{"compound": "NiRu", "space_group": "R-3m, No. 166", "method": "rSCAN", "cell volume V (hexagonal axes) [Å³]": 72.96, "number of formula units Z": 3, "volume per atom [Å³]": 12.16}
{"compound": "TiSnO2Te", "space_group": "Pmm2, No. 25", "method": "DFT-LDA", "cell volume V [Å³]": 95.38, "number of atoms in the cell": 5, "volume per atom [Å³]": 19.08}
{"compound": "Pd3Pt5", "space_group": "P4/mmm, No. 123", "method": "EAM (force field)", "cell volume V [Å³]": 118.7, "number of formula units Z": 1}
{"compound": "ZnAu2CdBa", "space_group": "F222, No. 22", "method": "DFT (r2SCAN)", "cell volume V [Å³]": 489.0, "number of formula units Z": 4}
{"compound": "ordered ScGe0.5Sn0.5O3", "space_group": "R3, No. 146", "method": "SevenNet-0 (machine-learned potential)", "cell volume V (hexagonal axes) [Å³]": 387.4, "number of atoms in the cell": 30, "volume per atom [Å³]": 12.91}
{"compound": "Pt2SnMoS8", "space_group": "C2/m, No. 12", "method": "PET-OMat-S (machine-learned potential)", "cell volume V (Z = 2) [Å³]": 530.1, "volume per atom [Å³]": 22.09}
{"compound": "Ba6Al2O10", "space_group": "I4/m, No. 87", "method": "r²SCAN+rVV10", "cell volume V (Z = 2) [Å³]": 621.0}
{"compound": "Al2Cu4HfSr", "space_group": "P-6m2, No. 187", "method": "DFT (PBEsol)", "cell volume V (Z = 1) [Å³]": 138.4}